CsSbBr6 (R-3) | PET-OMat-S (machine-learned potential) | volume of the unit cell (hexagonal axes, Z = 3): 988.7 Å³
CrB-type YSi | WC | unit-cell volume (Z = 4): 168.7 Å³
indium gallium telluride (InGaTe2) (R3m) | PBE+D4 | unit-cell volume (hexagonal axes, 12 atoms): 388.9 Å³
silver bismuth selenide (AgBiSe2) (P-3m1) | HSEsol | unit cell volume (Z = 1): 97.08 Å³
La2Si2O7 (C2/m) | r²SCAN | unit-cell volume (Z = 2): 323.4 Å³
copper manganese oxide (CuMn2O4) (Imma) | r²SCAN+U | conventional cell volume: 294.6 Å³ | number of formula units Z: 4 | volume per atom: 10.52 Å³
Hf2TiSe4S2 (C2/m) | rVV10 | volume of the conventional unit cell (Z = 2): 428.6 Å³ | volume per atom: 23.81 Å³
pilsenite (Bi4Te3) | optB86b-vdW | unit-cell volume (hexagonal axes): 723.7 Å³ | number of atoms in the cell: 21
cesium palladium platinum sulfide (Cs2PdPt2S4) (C2/m) | PET-MAD-S 1.6 (machine-learned potential) | cell volume (Z = 2): 493.3 Å³
GeMo2O8 (P2/c) | HSE06 | volume of the unit cell: 244.9 Å³ | number of formula units Z: 2
Al4Ga2N5As (P3m1) | optPBE-vdW | unit cell volume: 152.2 Å³ | number of atoms in the cell: 12
cobalt gold germanide (CoAuGe2) (Pmn21) | PET-OMat-S (machine-learned potential) | cell volume: 128.2 Å³ | number of atoms in the cell: 8
MgSiP2 (Cm) | PET-MAD-S 1.6 (machine-learned potential) | volume of the unit cell (16 atoms): 336.9 Å³ | volume per atom: 21.05 Å³
RuSn intermetallic (P213) | r²SCAN | volume of the unit cell (Z = 4): 137.1 Å³ | volume per atom: 17.14 Å³
CaGe2P2 (R-3m) | rev-vdW-DF2 | cell volume V (hexagonal axes): 312.2 Å³ | number of formula units Z: 3
AuNi8CuSn2 (P3m1) | r²SCAN | conventional cell volume (12 atoms): 151.2 Å³
V3Cr2 intermetallic (Fmmm) | HSE06 (remark: doubtful: it relaxed to a cell whose proportions differ from the given one's by over 8%) | unit cell volume (20 atoms): 244.4 Å³
GdRu2 (Fd-3m) | PET-OMat-S (machine-learned potential) | volume of the conventional unit cell: 433.9 Å³ | number of formula units Z: 8 | volume per atom: 18.08 Å³
BaSrTiSe4 (P21/m) | optB88-vdW | unit cell volume: 429.3 Å³ | number of atoms in the cell: 14
barium platinum fluoride (BaPtF6) (R-3) | r²SCAN | unit cell volume (hexagonal axes): 341.3 Å³ | number of formula units Z: 3
BaAs2N (C2/m) | r²SCAN | unit cell volume: 373.1 Å³ | number of formula units Z: 4
cesium rubidium titanium fluoride (CsRbTiF6) (P3m1) | PBEsol | cell volume V: 155.3 Å³ | number of atoms in the cell: 9 | volume per atom: 17.26 Å³
Zr6O3N (R3) | PBEsol | volume of the conventional unit cell (hexagonal axes): 421.6 Å³ | number of formula units Z: 3 | volume per atom: 14.05 Å³
S (P-1) | PET-OMat-S+D3(BJ) (machine-learned potential) | volume of the conventional unit cell (28 atoms): 718.6 Å³
InCuPb2O3S (P4/nmm) | r²SCAN | unit cell volume: 261.7 Å³ | number of formula units Z: 2
Pt8Pb intermetallic (I4/mmm) | GFN1-xTB (tight binding) | cell volume V: 318.7 Å³ | number of atoms in the cell: 18
BaC2 (R-3m) | PET-OMAD-S (machine-learned potential) | unit cell volume (hexagonal axes): 166.9 Å³ | number of atoms in the cell: 9 | volume per atom: 18.54 Å³
Ba2AgIn (P21/m) | r²SCAN | volume of the unit cell: 312.5 Å³ | number of formula units Z: 2 | volume per atom: 39.06 Å³
PdCu2 intermetallic (I4/mmm) | EAM (force field) (remark: doubtful: it relaxed to a cell whose proportions differ from the given one's by over 8%) | cell volume V: 79.51 Å³ | number of formula units Z: 2 | volume per atom: 13.25 Å³
ZrGeSb (P4/nmm) | r²SCAN+rVV10 | unit-cell volume (Z = 2): 126.0 Å³
Co4Nb4Si3Ge (P-43m) | OFR2 | volume of the conventional unit cell (12 atoms): 175.2 Å³
KBaBi intermetallic (P63/mmc) | r²SCAN+rVV10 | unit cell volume (Z = 2): 239.9 Å³